BBaBiS4 in C2/m, S_B; r2SCAN with HSE06 band edges; zero phonon line (electron capture at charge 0): 1.83 eV; relaxation energy (electron capture at charge 0): 1.08 eV; mean phonon energy (electron capture at charge 0): 23 meV; lower bound on the Huang Rhys factor (electron capture at charge 0): 47.1; classical barrier to nonradiative capture (electron capture at charge 0): 0.13 eV; emission peak if radiative (electron capture at charge 0): 0.75 eV
ordered Mg0.5Cd0.5O in Cm, F_O, 2a (0.31, 0, 0.46), allowed μ_i giving the lowest defect ΔH_f; r2SCAN with HSE06 band edges; formation energy with Fermi level at valence band top (charge +1): -1.90 eV; formation energy with Fermi level at valence band top (charge 0): 0.46 eV
Au5CuSc6 in Cmmm; r²SCAN; states at Fermi level with spin-orbit coupling: 0.66 per eV per atom
AsSb2Se2(100) in C2/m, Se-terminated, with Sb and As beneath, from the bulk band edges; r2SCAN+rVV10; surface ionization energy: 4.94 eV